At the DFT-PBEsol level, dinickel boride (Ni₂B) [P6₃/mmc] shows a unit cell volume of 53.78 Å³ and a number of atoms in the cell of 6.
According to PET-OMAD-S (machine-learned potential), wulfenite (lead molybdate) [I4₁/a] has a unit cell volume (Z = 4) of 353.5 Å³.
According to PET-OMAD-S (machine-learned potential), Ge₂S₃Se [R-3m] has a unit cell volume (hexagonal axes) of 702.3 Å³ and a number of formula units Z of 6.
According to r2SCAN+rVV10, RbPt₂S₃ [P-3m1] has a unit-cell volume of 287.3 Å³ and a number of atoms in the cell of 12.
According to hybrid DFT (HSE06), Li₂MgTiSe₄ [I-4] has a cell volume V (16 atoms) of 398.8 Å³.
At the DFT (r2SCAN) level, CaMgSe2 [R-3m] shows a volume of the conventional unit cell (hexagonal axes) of 277.7 Å³ and a number of atoms in the cell of 12.
At the r2SCAN+rVV10 level, WTe2 [C2/m] shows a conventional cell volume of 318.5 Å³ and a number of atoms in the cell of 12.
At the DFT (r2SCAN) level, AgSbS [Pnma] shows a unit cell volume of 325.1 Å³, a number of formula units Z of 4 and a volume per atom of 27.09 Å³.
According to DFT (r2SCAN), NaKH₂ [R3m] has a unit cell volume (hexagonal axes) of 218.1 Å³ and a number of formula units Z of 3.
According to DFT (r2SCAN), Sc6PtP2Se3 [C2/m] has a conventional cell volume (Z = 2) of 478.6 Å³.
At the PET-OMat-S+D3(BJ) (machine-learned potential) level, Ba4Li3AgP4 [Imm2] shows a cell volume V of 597.6 Å³ and a number of formula units Z of 2.
At the MACE-MPA-0 (machine-learned potential) level, MnCo₂Ni₂Pt₃ [Cm] shows a unit cell volume of 211.9 Å³, a number of formula units Z of 2 and a volume per atom of 13.24 Å³.